Simulation summary

r2SCAN+rVV10 predicts that trigonal LiYbAu<sub>2</sub>P<sub>2</sub> (P-3m1, trigonal) has a N(E) within ~0.2 eV of E<sub>F</sub> of 1.319 states/eV per atom.